Computed values

1. YSc₂Pt in Immm, No. 71: r2SCAN states at the Fermi level per eV per atom of its element (Y 4d) 0.89, states at the Fermi level per eV per atom of its element (Sc 3d) 1.12, states at the Fermi level per eV per atom of its element (Pt 5d) 0.18
2. ordered AgTe₀.₂Se₀.₈ in P-1, No. 2: r2SCAN states at the Fermi level per eV per atom of its element (Ag 4d) 0.016, states at the Fermi level per eV per atom of its element (Te 5s) 0.005, states at the Fermi level per eV per atom of its element (Te 5p) 0.45, states at the Fermi level per eV per atom of its element (Se 4p) 0.11